DFT results

## hexagonal Ba<sub>12</sub>Cl<sub>5</sub>F<sub>19</sub> (#189)
r²SCAN results
lattice vibrational entropy at 50 K: 144 J/(mol K)
lattice vibrational entropy at 100 K: 436 J/(mol K)
lattice vibrational entropy at 200 K: 911 J/(mol K)
lattice vibrational entropy at 298 K: 1235 J/(mol K)
lattice vibrational entropy at 600 K: 1843 J/(mol K)
lattice vibrational entropy at 1000 K: 2297 J/(mol K)

## YMn3(BO3)4 (R3)
r2SCAN+U results
lattice vibrational entropy at 50 K: 12 J/(mol K)
lattice vibrational entropy at 100 K: 58 J/(mol K)
lattice vibrational entropy at 200 K: 180 J/(mol K)
lattice vibrational entropy at 298 K: 290 J/(mol K)
lattice vibrational entropy at 600 K: 552 J/(mol K)
lattice vibrational entropy at 1000 K: 780 J/(mol K)

## La2GeO4(CO3) (P-1)
r²SCAN results
lattice vibrational entropy at 50 K: 18 J/(mol K)
lattice vibrational entropy at 100 K: 63 J/(mol K)
lattice vibrational entropy at 200 K: 152 J/(mol K)
lattice vibrational entropy at 298 K: 222 J/(mol K)
lattice vibrational entropy at 600 K: 377 J/(mol K)
lattice vibrational entropy at 1000 K: 506 J/(mol K)

## BaSr2CaSe4 (P2/m)
r2SCAN+rVV10 results
lattice vibrational entropy at 50 K: 42.4 J/(mol K)
lattice vibrational entropy at 100 K: 128.0 J/(mol K)
lattice vibrational entropy at 200 K: 248.0 J/(mol K)
lattice vibrational entropy at 298 K: 324.0 J/(mol K)
lattice vibrational entropy at 600 K: 461.6 J/(mol K)
lattice vibrational entropy at 1000 K: 563.2 J/(mol K)

## La2ScVS6 (P21/c)
r²SCAN results
lattice vibrational entropy at 50 K: 28 J/(mol K)
lattice vibrational entropy at 100 K: 93 J/(mol K)
lattice vibrational entropy at 200 K: 215 J/(mol K)
lattice vibrational entropy at 298 K: 303 J/(mol K)
lattice vibrational entropy at 600 K: 469 J/(mol K)
lattice vibrational entropy at 1000 K: 595 J/(mol K)

## triclinic AsS<sub>2</sub> (#2)
r2SCAN+rVV10 results
lattice vibrational entropy at 50 K: 13.2 J/(mol K)
lattice vibrational entropy at 100 K: 34.5 J/(mol K)
lattice vibrational entropy at 200 K: 70.2 J/(mol K)
lattice vibrational entropy at 298 K: 96.0 J/(mol K)
lattice vibrational entropy at 600 K: 145.2 J/(mol K)
lattice vibrational entropy at 1000 K: 183.0 J/(mol K)

## double perovskite NaPr<sub>2</sub>IrO<sub>6</sub>
r²SCAN results
lattice vibrational entropy at 50 K: 18 J/(mol K)
lattice vibrational entropy at 100 K: 61 J/(mol K)
lattice vibrational entropy at 200 K: 148 J/(mol K)
lattice vibrational entropy at 298 K: 221 J/(mol K)
lattice vibrational entropy at 600 K: 375 J/(mol K)
lattice vibrational entropy at 1000 K: 498 J/(mol K)

## SmTiO3Cl (C2/m)
r²SCAN results
lattice vibrational entropy at 50 K: 11.4 J/(mol K)
lattice vibrational entropy at 100 K: 38.4 J/(mol K)
lattice vibrational entropy at 200 K: 93.0 J/(mol K)
lattice vibrational entropy at 298 K: 136.8 J/(mol K)
lattice vibrational entropy at 600 K: 229.2 J/(mol K)
lattice vibrational entropy at 1000 K: 302.4 J/(mol K)

## rhombohedral LiTbSe<sub>2</sub> (#166)
r²SCAN results
lattice vibrational entropy at 50 K: 18.0 J/(mol K)
lattice vibrational entropy at 100 K: 55.6 J/(mol K)
lattice vibrational entropy at 200 K: 113.6 J/(mol K)
lattice vibrational entropy at 298 K: 150.8 J/(mol K)
lattice vibrational entropy at 600 K: 219.2 J/(mol K)
lattice vibrational entropy at 1000 K: 269.6 J/(mol K)

## rhombohedral RbLuO<sub>2</sub> (#166)
r²SCAN results
lattice vibrational entropy at 50 K: 11.2 J/(mol K)
lattice vibrational entropy at 100 K: 35.6 J/(mol K)
lattice vibrational entropy at 200 K: 78.4 J/(mol K)
lattice vibrational entropy at 298 K: 110.8 J/(mol K)
lattice vibrational entropy at 600 K: 175.6 J/(mol K)
lattice vibrational entropy at 1000 K: 225.2 J/(mol K)

## rhombohedral CuRhF<sub>6</sub> (#148)
r²SCAN results
lattice vibrational entropy at 50 K: 8.8 J/(mol K)
lattice vibrational entropy at 100 K: 39.2 J/(mol K)
lattice vibrational entropy at 200 K: 109.6 J/(mol K)
lattice vibrational entropy at 298 K: 169.6 J/(mol K)
lattice vibrational entropy at 600 K: 293.6 J/(mol K)
lattice vibrational entropy at 1000 K: 392.0 J/(mol K)

## TiNiGe (Pnma)
r²SCAN results
lattice vibrational entropy at 50 K: 3.9 J/(mol K)
lattice vibrational entropy at 100 K: 20.1 J/(mol K)
lattice vibrational entropy at 200 K: 54.9 J/(mol K)
lattice vibrational entropy at 298 K: 81.0 J/(mol K)
lattice vibrational entropy at 600 K: 130.5 J/(mol K)
lattice vibrational entropy at 1000 K: 168.3 J/(mol K)